r²SCAN predicts that Sr₃Pd₂Au₃ [Cmcm] has a unit cell volume of 829.1 Å³ and a number of formula units Z of 4.

AM05 gives Ti6Al3CN2 [C2/m] a unit cell volume (Z = 2) of 317.0 Å³ and a volume per atom of 13.21 Å³.

LDA predicts that Ca2Ge [Fm-3m] has a unit-cell volume (Z = 4) of 354.7 Å³.

PBE+D3 predicts that alpha-Co [P6₃/mmc] has a cell volume V (2 atoms) of 21.08 Å³.

GGA-PBEsol predicts that Sn₃O₄ [Pbam] has a unit cell volume of 223.3 Å³ and a number of atoms in the cell of 14.

GGA-PBEsol predicts that Ga2Si2S7 [C2/m] has a cell volume of 467.3 Å³, a number of atoms in the cell of 22 and a volume per atom of 21.24 Å³.

r2SCAN+U predicts that Ni₂Ge₃O₈ [C2/m] has a unit cell volume of 265.7 Å³ and a number of atoms in the cell of 26.

r²SCAN predicts that zircon-type LuPO₄ [I4₁/amd] has a unit-cell volume (Z = 4) of 275.0 Å³ and a volume per atom of 11.46 Å³.